{"formula": "Sr2ZnS2F2", "sg": "P-4m2", "xc": "GGA-PBEsol", "volume per atom [Å³/atom]": 18.6}